Simulation summary

r²SCAN run on marcasite-type NiSe2 (110) surface (space group Pnnm, #58), Se termination above Se and 2 Ni finished: moment within spheres of topmost atoms (Ni) = 0.60 μB
r²SCAN run on triclinic Al12Co7 (100) surface (space group P-1, #2), Co termination above 2 Al finished: moment within spheres of topmost atoms (Co) = 1.65 μB